MgIn2As2 in P63/mmc by r²SCAN -> stiffness matrix element C11 99.1 GPa, stiffness matrix element C12 33.6 GPa, stiffness matrix element C13 29.4 GPa, stiffness matrix element C33 115 GPa, stiffness matrix element C44 22.2 GPa